| compound | space group | case | method | remark | result |
|---|---|---|---|---|---|
| BaAl2Te4 | P4/nbm | at 300 K | r2SCAN+rVV10 | - | lattice thermal conductivity κL 2.1 W m⁻¹ K⁻¹; phonon thermal conductivity of the isotopically pure crystal 2.1 W m⁻¹ K⁻¹; lattice thermal conductivity at a crystallite size of 100 nm 1.4 W m⁻¹ K⁻¹; thermal diffusivity due to phonons 1.8 mm²/s; isochoric heat capacity Cv 1.12 MJ/(m³ K); heat-capacity-weighted phonon–phonon linewidth in per cent of frequency 1.1 |
| Ca5V3O12F | P-1 | at 300 K | DFT-r2SCAN | - | lattice thermal conductivity κL 1.1 W m⁻¹ K⁻¹; phonon thermal conductivity of the isotopically pure crystal 1.1 W m⁻¹ K⁻¹; lattice thermal conductivity at a crystallite size of 100 nm 1.1 W m⁻¹ K⁻¹; thermal diffusivity due to phonons 0.48 mm²/s; isochoric heat capacity Cv 2.36 MJ/(m³ K); heat-capacity-weighted phonon–phonon linewidth in per cent of frequency 6.4 |
| SrCuScSe2S | Cmcm | at 300 K | DFT-r2SCAN | - | lattice thermal conductivity κL 3.0 W m⁻¹ K⁻¹; phonon thermal conductivity of the isotopically pure crystal 3.0 W m⁻¹ K⁻¹; lattice thermal conductivity at a crystallite size of 100 nm 2.3 W m⁻¹ K⁻¹; thermal diffusivity due to phonons 1.7 mm²/s; isochoric heat capacity Cv 1.81 MJ/(m³ K); heat-capacity-weighted phonon–phonon linewidth in per cent of frequency 2.4 |
| MnPt3O8 | R-3m | at 300 K | r2SCAN+rVV10 | - | lattice contribution to the thermal conductivity parallel to a 130 W m⁻¹ K⁻¹; lattice thermal conductivity along the b axis 130 W m⁻¹ K⁻¹; c-axis lattice thermal conductivity 5.2 W m⁻¹ K⁻¹ |
| Bi3FeO7 | P21 | at 300 K | r2SCAN+U | - | lattice contribution to the thermal conductivity parallel to a 1.9 W m⁻¹ K⁻¹; lattice thermal conductivity along the b axis 2.2 W m⁻¹ K⁻¹; c-axis lattice thermal conductivity 1.6 W m⁻¹ K⁻¹ |
| BiAlCrO6 | P42nm | at 300 K | DFT-r2SCAN | - | lattice contribution to the thermal conductivity parallel to a 9.3 W m⁻¹ K⁻¹; lattice thermal conductivity along the b axis 9.3 W m⁻¹ K⁻¹; c-axis lattice thermal conductivity 9.5 W m⁻¹ K⁻¹ |
| CrNbO4 (chromium orthoniobate) | I41md | at 300 K | r2SCAN+U | - | lattice contribution to the thermal conductivity parallel to a 9.2 W m⁻¹ K⁻¹; lattice thermal conductivity along the b axis 9.2 W m⁻¹ K⁻¹; c-axis lattice thermal conductivity 10 W m⁻¹ K⁻¹ |
| Mn2HfTe4 | C2/m | at 300 K | r2SCAN+rVV10 | - | lattice contribution to the thermal conductivity parallel to a 1.3 W m⁻¹ K⁻¹; lattice thermal conductivity along the b axis 2.1 W m⁻¹ K⁻¹; c-axis lattice thermal conductivity 1.1 W m⁻¹ K⁻¹ |
| Ba6TeS4 | Cmcm | at 300 K | r2SCAN+rVV10 | metallic, and in good metals electrons carry most of the heat; the lattice part leaves out scattering by electrons, so may be too high | lattice contribution to the thermal conductivity parallel to a 3.3 W m⁻¹ K⁻¹; lattice thermal conductivity along the b axis 1.5 W m⁻¹ K⁻¹; c-axis lattice thermal conductivity 1.2 W m⁻¹ K⁻¹ |
| AlSbO4 (aluminium antimonate) | I41md | at 300 K | DFT-r2SCAN | - | lattice contribution to the thermal conductivity parallel to a 28 W m⁻¹ K⁻¹; lattice thermal conductivity along the b axis 28 W m⁻¹ K⁻¹; c-axis lattice thermal conductivity 31 W m⁻¹ K⁻¹ |
| RbGeIO6 | P312 | at 300 K | DFT-r2SCAN | - | lattice thermal conductivity κL 6.2 W m⁻¹ K⁻¹; phonon thermal conductivity of the isotopically pure crystal 6.3 W m⁻¹ K⁻¹; lattice thermal conductivity at a crystallite size of 100 nm 4.8 W m⁻¹ K⁻¹; thermal diffusivity due to phonons 3.2 mm²/s; isochoric heat capacity Cv 1.92 MJ/(m³ K); heat-capacity-weighted phonon–phonon linewidth in per cent of frequency 1.3 |
| V5Te4 | C2/m | at 600 K | DFT-r2SCAN | - | lattice thermal conductivity κL 3.2 W m⁻¹ K⁻¹; phonon thermal conductivity of the isotopically pure crystal 3.3 W m⁻¹ K⁻¹; lattice thermal conductivity at a crystallite size of 100 nm 2.3 W m⁻¹ K⁻¹; thermal diffusivity due to phonons 1.7 mm²/s; isochoric heat capacity Cv 1.86 MJ/(m³ K); heat-capacity-weighted phonon–phonon linewidth in per cent of frequency 1.8 |
| olivine-type NaLuSiO4 | - | at 600 K | DFT-r2SCAN | - | lattice contribution to the thermal conductivity parallel to a 2.6 W m⁻¹ K⁻¹; lattice thermal conductivity along the b axis 3.7 W m⁻¹ K⁻¹; c-axis lattice thermal conductivity 2.9 W m⁻¹ K⁻¹ |
| τ-manganese aluminum | P4/mmm | at 600 K | DFT-r2SCAN | metallic, and in good metals electrons carry most of the heat; by PBEsol, their part is 52 W/(m K) at 300 K; the lattice part leaves out scattering by electrons, so may be too high | lattice contribution to the thermal conductivity parallel to a 13 W m⁻¹ K⁻¹; lattice thermal conductivity along the b axis 13 W m⁻¹ K⁻¹; c-axis lattice thermal conductivity 12 W m⁻¹ K⁻¹ |
| SrCa3F8 | Pm-3m | at 600 K | DFT-r2SCAN | - | lattice thermal conductivity κL 2.9 W m⁻¹ K⁻¹; phonon thermal conductivity of the isotopically pure crystal 2.9 W m⁻¹ K⁻¹; lattice thermal conductivity at a crystallite size of 100 nm 2.5 W m⁻¹ K⁻¹; thermal diffusivity due to phonons 1.0 mm²/s; isochoric heat capacity Cv 2.85 MJ/(m³ K); heat-capacity-weighted phonon–phonon linewidth in per cent of frequency 7.4 |
| Cu2CoSiS4 | I-42m | at 300 K | DFT-r2SCAN | - | lattice contribution to the thermal conductivity parallel to a 10 W m⁻¹ K⁻¹; lattice thermal conductivity along the b axis 10 W m⁻¹ K⁻¹; c-axis lattice thermal conductivity 8.0 W m⁻¹ K⁻¹ |